Simulation summary

Compound; Symmetry; System; Theory; Remark; Result
orthorhombic Ti₅CN₄; Immm; -; DFT (r2SCAN); -; "plasma frequency 6.63 eV; v_F,rms 6.56 ×10⁵ m/s; ρ_0 × λ 7.60 ×10⁻¹⁶ Ω m²; lowest plasma frequency ω_p 6.37 eV; maximum Drude plasma frequency 7.09 eV; ρλ product along the best axis 6.77 ×10⁻¹⁶ Ω m²"
triclinic ErMoO₄Br; P-1; -; r²SCAN shifted to the HSE06 gap; -; "n_∞ 2.02; ε_inf 4.10; refractive index at 589 nm 2.08; long-wavelength birefringence 0.116; optical birefringence at 589 nm 0.129; Abbe value 24"
triclinic C₉H₇BrCuN₃O₂ (111); P-1; terminated by OH₂ (out of C₄O₂H₄) over C₄OH₂ (out of C₄O₂H₄) and CuC₄N₂H; r²SCAN+rVV10; -; perpendicular relaxation of the outermost oxygen atoms away from the slab's central plane 0.44 Å
CaNiO3; Pm-3m; -; MN15-L; doubtful; net spin moment 0.14 μ_B/atom
rhombohedral La₆CoRu; R-3; -; DFT (r2SCAN); -; elastic modulus c15 -2.0 GPa
monoclinic RaP₂; P2₁/c; -; r²SCAN+rVV10; -; "computed direct band gap 0.80 eV; computed band gap including spin-orbit coupling 0.81 eV"
monoclinic LaMnSi₂; P2₁/m; -; DFT (r2SCAN); -; formation energy from the elements -0.64 eV atom⁻¹
SrCuTaS4; P21/m; -; r²SCAN+rVV10 shifted to the HSE06 gap; -; "n_∞ 2.37; ε_inf 5.64; refractive index at 589 nm 2.53; long-wavelength birefringence 0.277; optical birefringence at 589 nm 0.343; Abbe value 10"
tetragonal BaCoGa₆; P4/mmm; -; DFT (r2SCAN); -; "modulus of rigidity 36.3 GPa; modulus of elasticity 92.3 GPa; Poisson's ratio (μ) 0.27; mass density 6.57 g/cm³; bulk modulus 66.6 GPa; universal elastic anisotropy index 0.11"
orthorhombic Ti₃FeRh₂; Cmmm; -; DFT (r2SCAN); -; "Ti 3d electron count per atom (filled states) 2.8; band center ε_3d − E_F of occupied Ti states -2.58 eV; Fe 3d electron count per atom (filled states) 6.9; band center ε_3d − E_F of occupied Fe states -2.18 eV; Rh 4d electron count per atom (filled states) 8.3; band center ε_4d − E_F of occupied Rh states -3.70 eV"
MgScNO; P4/mmm; at 2.5 GPa; DFT (PBEsol); -; "lowest Γ-point phonon frequency excluding acoustic modes (imaginary reported as negative) 251.9 cm-1; average κ_L at 300 K 29.16 W m-1 K-1; lattice thermal conductivity perpendicular to the c axis at 300 K 29.78 W m-1 K-1; lattice thermal conductivity in the c direction at 300 K 27.91 W m-1 K-1; isotopically pure lattice thermal conductivity κ_pure at 300 K, averaged over x, y and z 30.10 W m-1 K-1"
orthorhombic CaYAu₂In₄; Amm2; -; DFT (r2SCAN); -; "volume-normalized absorption cross section of a small nanosphere in water (400–700 nm) 13 μm²/μm³; volume-normalized absorption cross section of a small nanosphere in water (700–1350 nm) 3.9 μm²/μm³"